Computed values

* Na3Nb4O12 (P1, No. 1): r²SCAN (remark: the magnetic order is undecided) net magnetic moment μ 0.05 μ_B/atom
* SrMgAgSn2 (I-4m2), (100) surface, 9.2 Å film: BEEF-vdW WF 3.76 eV
* Zr5AlSn2 (I4/mcm, No. 140): r²SCAN plasma energy ħω_p 2.32 eV, rms Fermi velocity ⟨v_F²⟩^(1/2) 2.36 ×10⁵ m/s, interconnect figure of merit ρλ 24.1 ×10⁻¹⁶ Ω m², lowest Drude plasma frequency 1.87 eV, ωp,max 3.02 eV, best-axis ρλ 15.4 ×10⁻¹⁶ Ω m²
* VPd4Au (Pmmm, No. 47): r²SCAN (remark: metallic, and in good metals electrons carry most of the heat) Pugh's ductility index (B/G) 2.78, P-wave velocity VP 4.62 km/s, S-wave velocity VS 2.28 km/s, average sound velocity 2.56 km/s, θ_Debye 308 K, amorphous limit of the lattice thermal conductivity 0.84 W/m·K
* NaCa2RuO6 (P21/c, No. 14): HSE magnitude of the largest Ru magnetic moment within atomic spheres 0.51 μB, magnitude of the largest O magnetic moment within atomic spheres 0.16 μB
* BaUTiO6 (P21/c, No. 14), (011) surface plane, Ba termination above O, O and TiO, from the bulk band edges: r²SCAN surface EA 3.25 eV
* Hf5Si4 (P41212, No. 92), (001) surface plane, Hf termination above Hf and Si: r²SCAN WF 3.35 eV
* AuRhIn2 (P4/mmm, No. 123): r2SCAN+rVV10+SOC density of states within about 0.2 eV of the Fermi energy 0.391 states/eV per atom, Fermi-surface average of vF 7.676 10⁵ m/s
* CrPt9Sb2 (P4/mmm, No. 123): r²SCAN modulus of elasticity in shear 53.3 GPa, Young's modulus of elasticity 147 GPa, negative ratio of transverse to axial strain 0.38, density 17.7 g/cm^3, bulk modulus B 209 GPa, universal anisotropy index A^U 0.35
* Sr2Ca2Mg3 (Cmmm, No. 65): r²SCAN plasma energy ħω_p 4.25 eV, rms Fermi velocity ⟨v_F²⟩^(1/2) 5.65 ×10⁵ m/s, interconnect figure of merit ρλ 16.9 ×10⁻¹⁶ Ω m², lowest Drude plasma frequency 4.17 eV, ωp,max 4.31 eV, best-axis ρλ 16.6 ×10⁻¹⁶ Ω m²
* Mg2Pt5B (I4mm, No. 107): r²SCAN second-order elastic constant C11 315 GPa, second-order elastic constant C12 118 GPa, second-order elastic constant C13 98.2 GPa, second-order elastic constant C33 170 GPa, second-order elastic constant C44 60.1 GPa, second-order elastic constant C66 45.7 GPa
* B-type Y2O3, (20-1) surface plane, O termination above O and 2 Y: r²SCAN surface relaxation Δz of the outer O atoms (relative to the slab center, outward positive) -0.09 Å
* proustite (Ag3AsS3): r2SCAN with spin–orbit coupling intrinsic σ/τ along the a axis at 900 K 0.0023 ×10¹⁸ per Ω m s, relaxation-time-normalized electrical conductivity of the undoped crystal parallel to the c axis at 900 K 0.0015 ×10¹⁸ per Ω m s
* chrysoberyl (BeAl2O4): vdW-DF-cx bulk modulus B0 221 GPa [expt.: bulk modulus = 242 GPa (olivine, single crystal, 300 K, isothermal, K' fixed at 4, natural sample, high-pressure X-ray diffraction)]
* I-Cu2WS4 (I-42m), interstitial H: r2SCAN+rVV10 with HSE06 band edges (0/1+) level relative to the valence band maximum 1.26 eV, (0/1+) level's depth below the conduction band minimum 1.07 eV, (1-/0) level relative to the valence band maximum 2.05 eV, (1-/0) level's depth below the conduction band minimum 0.28 eV
* Bi-on-As substitutional defect at the interface of Al0.25Ga0.75As on (001)-oriented GaAs, 1.56×10¹⁴ cm⁻²: r²SCAN interface segregation energy with respect to a bulk-like site in GaAs 0.00 eV, interface segregation energy with respect to a bulk-like site in Al0.25Ga0.75As -0.10 eV, site-energy difference ΔE (Al0.25Ga0.75As interior − GaAs interior) 0.10 eV, shift in band alignment of Al0.25Ga0.75As with respect to GaAs 0.00 eV
* KNi2S3 (R-3m): r²SCAN electron DOS effective mass 1.2 m₀, effective density of states at the conduction band edge at 300 K 3.2e+19 cm^-3, ΔE to next CB 0.47 eV, mh* 5.6 m₀, mh* (DOS) 15 m₀, Nv at 300 K 1.5e+21 cm^-3
* BaGeS2 (Pmc21, No. 26): HSE theoretical energy gap 1.55 eV
* MnCo2Ni (I-4m2, No. 119): SevenNet-l3i5 (machine-learned potential) elastic stiffness c44 160.6 GPa, polycrystalline Poisson's ratio ν (Hill average) 0.308, longitudinal sound speed in the polycrystalline material 5.857 km/s, polycrystalline shear wave velocity 3.083 km/s, Debye characteristic temperature from elastic data 461.6 K
* ScPdGe (P-62m): r²SCAN plasma energy ħω_p along a 3.2 eV, plasma energy along the c axis 4.7 eV
* SrLaAgSe2S (Cmcm, No. 63), fluorine replacing selenium (FSe), growth conditions most conducive to defect formation: r2SCAN+rVV10 with HSE06 band edges (remark: further charges may be stable) defect formation energy at the valence band maximum (q = +1) 0.61 eV, defect formation energy at the valence band maximum (q = 0) 2.66 eV, defect formation energy at the valence band maximum (q = -1) 4.57 eV
* MnPdO4 (P21/c, No. 14): r2SCAN+U shifted to the HSE06 gap index of refraction at 46° to the a-axis for a wavelength of 589 nm 3.46, 589 nm refractive index for polarization 58° off the c-axis 3.62, 589 nm refractive index for polarization 44° off the c-axis 3.77
* TaN(10-10) [P-62m] on ScAlN2(100) [wurtzite (11-20)]: r2SCAN+rVV10 (remark: this method failed a lab check: work of separation) work of separation 2.80 J m-2
* RhIrPt (P3m1, No. 156): r²SCAN DOS at the Fermi level 1.31 per eV per atom